{"compound": "monoclinic Cl7Nb3Se5", "space_group": "P21/m, monoclinic", "method": "RPBE", "remark": "it relaxed far from the starting structure", "cell volume (Z = 2) [Å³]": 1163}
{"compound": "Ga2TeS", "space_group": "P4/mmm", "method": "r²SCAN", "cell volume [Å³]": 86.97, "number of formula units Z": 1}
{"compound": "rh-In2O3", "method": "PW91", "cell volume (hexagonal axes, 30 atoms) [Å³]": 393.3, "volume per atom [Å³]": 13.11}
{"compound": "tetragonal MoIr3Al2 intermetallic", "space_group": "P4/mmm, tetragonal", "method": "optPBE-vdW", "cell volume [Å³]": 85.67, "number of formula units Z": 1}
{"compound": "orthorhombic CrMoAs2 (chromium molybdenum arsenide)", "space_group": "Pmc21, orthorhombic", "method": "HSE06", "cell volume (8 atoms) [Å³]": 117.7}
{"compound": "monoclinic TaNbBi2O10 (tantalum niobium bismuth oxide)", "space_group": "Pm, monoclinic", "method": "PBEsol", "cell volume [Å³]": 210.7, "number of atoms in the cell": 14, "volume per atom [Å³]": 15.05}
{"compound": "tetragonal Pd2AuGa2 intermetallic", "space_group": "P4/mbm, tetragonal", "method": "r²SCAN", "cell volume (Z = 2) [Å³]": 153.8}
{"compound": "Hf2SnNbSe8", "space_group": "P3m1", "method": "rVV10", "cell volume [Å³]": 304.4, "number of formula units Z": 1}
{"compound": "cubic Hg7Al intermetallic", "space_group": "Fm-3m, cubic", "method": "mBEEF", "cell volume [Å³]": 809.2, "number of formula units Z": 4, "volume per atom [Å³]": 25.29}
{"compound": "tetragonal ClILi2", "space_group": "I-42d, tetragonal", "method": "r²SCAN", "cell volume [Å³]": 418.6, "number of formula units Z": 4}
{"compound": "tetragonal C2N2Ti3V", "space_group": "P4/mmm, tetragonal", "method": "SevenNet-0 (machine-learned potential)", "cell volume (Z = 1) [Å³]": 76.80}
{"compound": "orthorhombic Cl3Cs4SbZn", "space_group": "Pmn21, orthorhombic", "method": "HSE06", "cell volume (Z = 2) [Å³]": 754.0, "volume per atom [Å³]": 41.89}
{"compound": "orthorhombic PdInSn intermetallic", "space_group": "Amm2, orthorhombic", "method": "PBEsol", "cell volume [Å³]": 124.5, "number of formula units Z": 2}
{"compound": "rhombohedral CdINZn", "space_group": "R3m, rhombohedral", "method": "SevenNet-0 (machine-learned potential)", "cell volume (hexagonal axes, Z = 3) [Å³]": 253.9}
{"compound": "PbCdF6", "space_group": "R-3", "method": "r²SCAN+rVV10", "cell volume (hexagonal axes, Z = 3) [Å³]": 355.9}
{"compound": "Sn2GeW3O15", "space_group": "Cm", "method": "PBEsol", "cell volume (Z = 2) [Å³]": 509.0}
{"compound": "orthorhombic MgPb2SeTe2", "space_group": "Immm, orthorhombic", "method": "SevenNet-0 (machine-learned potential)", "cell volume (Z = 2) [Å³]": 370.1, "volume per atom [Å³]": 30.84}
{"compound": "hexagonal AlHPRb", "space_group": "P63mc, hexagonal", "method": "PBEsol", "cell volume (Z = 2) [Å³]": 170.3, "volume per atom [Å³]": 21.29}
{"compound": "triclinic Na2Ni(SeO4)2·2H2O", "space_group": "P-1, triclinic", "method": "r²SCAN+U", "cell volume [Å³]": 202.0, "number of formula units Z": 1, "volume per atom [Å³]": 10.63}
{"compound": "tetragonal HfNb2N (hafnium niobium nitride)", "space_group": "P4/nmm, tetragonal", "method": "OFR2", "cell volume (Z = 2) [Å³]": 118.5}
{"compound": "monoclinic TlAu3S2 (thallium gold sulfide)", "space_group": "C2/m, monoclinic", "method": "PET-OMAD-S (machine-learned potential)", "cell volume (Z = 4) [Å³]": 583.1}
{"compound": "tetragonal CsZr2Ga2Te2 (cesium zirconium gallium telluride)", "space_group": "I4/mmm, tetragonal", "method": "r²SCAN+rVV10", "cell volume [Å³]": 363.6, "number of formula units Z": 2, "volume per atom [Å³]": 25.97}
{"compound": "MgZr2In", "space_group": "Cmmm", "method": "HISS", "cell volume [Å³]": 174.3, "number of formula units Z": 2}
{"compound": "trigonal Eu2O2S", "space_group": "P-3m1, trigonal", "method": "CHGNet 0.3.0 (machine-learned potential)", "cell volume [Å³]": 89.91, "number of formula units Z": 1, "volume per atom [Å³]": 17.98}